Calculated properties

* AgAu₄I₃Br₂ (C222₁, no. 20): HSEsol high-frequency dielectric constant 4.97, lowest zone-center optical phonon frequency 17 1/cm, highest Γ-point phonon frequency including LO–TO splitting 234 1/cm
* PbTi3O7 (P21/m): DFT (r2SCAN) high-frequency dielectric constant 5.94, ε_ion 43.8, refraction index 2.44, n_max − n_min 0.088, sub-gap reflectivity R 0.175, α_e 19.9 Å³ per formula unit
* SrLa2Cr2O7 (I4/mmm): hybrid DFT (HSE06) high-frequency dielectric constant 4.60, refraction index 2.15, n_max − n_min 0.037, sub-gap reflectivity R 0.133, α_e 19.9 Å³ per formula unit
* elpasolite K₂NaInF₆: hybrid DFT (HSE06) high-frequency dielectric constant 1.95, refraction index 1.40, n_max − n_min 0.000, sub-gap reflectivity R 0.027, α_e 8.95 Å³ per formula unit
* BaAg₄Cu₃F₁₂ (Im3̄, no. 204): hybrid DFT (HSE06) high-frequency dielectric constant 2.63, refraction index 1.62, n_max − n_min 0.000, sub-gap reflectivity R 0.056, α_e 25.1 Å³ per formula unit
* Ag3Hf2F14 (P-1): hybrid DFT (HSE06) high-frequency dielectric constant 2.71, refraction index 1.65, n_max − n_min 0.183, sub-gap reflectivity R 0.060, α_e 24.4 Å³ per formula unit
* CuTiO3 (P-1): r2SCAN and HSE06 high-frequency dielectric constant 5.16, ε_ion 17.2, refraction index 2.27, n_max − n_min 0.284, sub-gap reflectivity R 0.151, α_e 7.30 Å³ per formula unit
* ZnAl2O4 spinel (Fd-3m): DFT (r2SCAN) high-frequency dielectric constant 3.22, ε_ion 5.38, refraction index 1.80, n_max − n_min 0.000, sub-gap reflectivity R 0.081, α_e 6.70 Å³ per formula unit; vs lab value: refractive index 1.805 (spinel, at 589 nm, artificial)